When a random mixed crystal of Mn$_{0.25}$Fe$_{0.75}$Sn$_{2}$ in I4/mcm is calculated with r2SCAN, the average magnitude of the local Fe spin moment (atomic spheres) is 2.49 Bohr magnetons and the average magnitude of the local Mn spin moment (atomic spheres) is 3.31 Bohr magnetons.

We ran PBEsol+DMFT at 600 K with a fixed double counting, paramagnetic on In$_{2}$Ti$_{2}$N in P6$_{3}$/mmc (double counting: fixed, bands: pbesol, kelvin: 600) and found that its DMFT-calculated electronic gap of the paramagnet is 0.0 eV, its DMFT mass enhancement 1/Z is 1.18, its coefficient of the T-linear electronic heat capacity per formula unit in DMFT is 8.1 mJ/(mol K²), its largest long-lived local moment along one axis in paramagnetic DMFT is 0.12 Bohr magnetons and its highest DMFT-calculated instantaneous local moment along the quantization axis is 1.57 Bohr magnetons.

We ran r2SCAN+rVV10 with HSE06 band edges on F on Se's site in monoclinic As2Se3 in P21/c (site 4e at 0.13 0.62 0.6, in the growth that favours it most) and found that its formation energy E$_{f}$ of the defect with charge +1 for a Fermi level at the top of the valence band is 0.22 eV, its formation energy E$_{f}$ of the defect with charge 0 for a Fermi level at the top of the valence band is 1.18 eV and its formation energy E$_{f}$ of the defect with charge -1 for a Fermi level at the top of the valence band is 2.40 eV.

When Ga$_{4}$Co$_{3}$ in R$\bar{3}$m is calculated with r2SCAN, the avg. Bader charge (Co) is -0.38 e and the avg. Bader charge (Ga) is 0.29 e.

When ReRuOs in P21/m is calculated with r2SCAN, the G is 238 GPa and the Young modulus is 592 GPa.

When Co$_{4}$YSi in P$\bar{6}$m2 is calculated with r2SCAN, the avg. Bader charge (Y) is 1.69 e, the avg. Bader charge (Co) is -0.34 e and the avg. Bader charge (Si) is -0.33 e.

We ran r2SCAN on GaSr$_{2}$BaO$_{4}$F in I4/mcm (at 600 kelvin) and found that its 50% thermal conductivity accumulation frequency at 100 nm grain size is 66 1/cm and its 90% thermal conductivity accumulation frequency at 100 nm grain size is 271 1/cm.

When Cu4CoSi2S7 in C2 is calculated with mBJ (remark: not the ground state), the net magnetization is 0.21 μB per atom.